Bi2 Hf6 Pt1 in P-62m
functional: r2SCAN
energy above hull (E_hull): 0.0 meV per atom
cohesive energy Ec: 5.83 eV per atom
electronic density of states at the Fermi level N(EF): 0.50 per eV per atom
unenhanced Sommerfeld coefficient γ: 10.62 mJ/(mol K²)
volumetric mass density: 14.15 g/cm^3
energy of formation including the spin-orbit interaction: -0.431 eV per atom

In1 Sn3 Zr12 in P4/mmm
functional: r2SCAN
energy above hull (E_hull): 22 meV per atom
cohesive energy Ec: 5.40 eV per atom
electronic density of states at the Fermi level N(EF): 0.81 per eV per atom
unenhanced Sommerfeld coefficient γ: 30.4 mJ/(mol K²)
volumetric mass density: 7.29 g/cm^3
energy of formation including the spin-orbit interaction: -0.370 eV per atom

a-HfO2-SiO2-Ta2O5 (molar ratio 66.3:28.4:5.3)
functional: r2SCAN+rVV10
remark: a learned potential made the glass
S_vib at room temperature: 2.25 k_B per atom
zero-point energy (ZPE): 77.8 meV per atom

Co1 Ir3 Ni1 in Cm
functional: PBEsol+DMFT
linear specific heat coefficient γ: 22.995 mJ/(mol K²)

Pd6 Pt1 Ta2 in C2/m
functional: r2SCAN
energy above hull (E_hull): 64 meV per atom
cohesive energy Ec: 5.58 eV per atom
electronic density of states at the Fermi level N(EF): 0.48 per eV per atom
unenhanced Sommerfeld coefficient γ: 10.26 mJ/(mol K²)
volumetric mass density: 14.36 g/cm^3
energy of formation including the spin-orbit interaction: -0.446 eV per atom

La3Rh7Ir2 in R-3m
functional: r2SCAN
energy above hull (E_hull): 50 meV per atom
cohesive energy Ec: 5.86 eV per atom
electronic density of states at the Fermi level N(EF): 1.02 per eV per atom
unenhanced Sommerfeld coefficient γ: 28.8 mJ/(mol K²)
volumetric mass density: 11.55 g/cm^3
energy of formation including the spin-orbit interaction: -0.528 eV per atom

Au1 Ir2 La5 in I4/mcm
functional: r2SCAN
energy above hull (E_hull): 19 meV per atom
cohesive energy Ec: 5.39 eV per atom
electronic density of states at the Fermi level N(EF): 1.13 per eV per atom
unenhanced Sommerfeld coefficient γ: 21.36 mJ/(mol K²)
volumetric mass density: 9.42 g/cm^3
energy of formation including the spin-orbit interaction: -0.724 eV per atom

Mg1 O6 Ti3 in R3
functional: r2SCAN+DMFT at 600 K
magnetic-ion share of the DMFT DOS at the gap edge where that share is smaller (0 if gapless or if a wide band sets the gap): 0.00 %
electronic heat capacity coefficient by DMFT: 36 mJ/(mol K²)